Q: What does PET-OMat-S (machine-learned potential) give for RhNiZn2 (space group Fm-3m)?
A: The volume of the conventional unit cell (16 atoms) is 207.6 Å³.

Q: What does DFT-r2SCAN give for Re2Co3Al (space group Cmmm)?
A: The volume of the conventional unit cell is 147.8 Å³, the number of formula units Z is 2 and the volume per atom is 12.32 Å³.

Task: estimate the DFT-r2SCAN result for Mg3MnNi4 (space group Im-3m).
Answer: volume of the conventional unit cell (Z = 2) 212.3 Å³

Task: estimate the DFT-r2SCAN result for YGa3O6 (space group I4_1/acd).
Answer: volume of the conventional unit cell 1810 Å³ and number of atoms in the cell 160

Task: estimate the DFT-r2SCAN result for NbAs (space group P-6m2).
Answer: volume of the conventional unit cell 35.20 Å³, number of atoms in the cell 2 and volume per atom 17.60 Å³

Task: estimate the rigid-ion Morse (force field) result for Mg5Zn2O7 (space group I4/mmm).
Answer: volume of the conventional unit cell (28 atoms) 263.0 Å³

Q: What does DFT-HSE06 give for MgCdSn2P4 (space group I-4)?
A: The volume of the conventional unit cell is 403.2 Å³, the number of formula units Z is 2 and the volume per atom is 25.20 Å³.

Q: What does r2SCAN+SOC give for Mo2CGe (space group R3m)?
A: The volume of the conventional unit cell (hexagonal axes, Z = 3) is 158.4 Å³.

Task: estimate the MACE-MPA-0 (machine-learned potential) result for CuZr3N (space group Pmmm).
Answer: volume of the conventional unit cell (Z = 1) 85.91 Å³ and volume per atom 17.18 Å³

Q: What does DFT (LDA) give for Mo6AlSn (space group Pm-3)?
A: The volume of the conventional unit cell (8 atoms) is 122.5 Å³ and the volume per atom is 15.31 Å³.

Task: estimate the r2SCAN50+SOC result for NaHTe (space group P2_1/m).
Answer: volume of the conventional unit cell (6 atoms) 142.9 Å³ and volume per atom 23.82 Å³

Task: estimate the r2SCAN+rVV10 result for BiInSeS2 (space group P2_1/m).
Answer: volume of the conventional unit cell (Z = 2) 261.5 Å³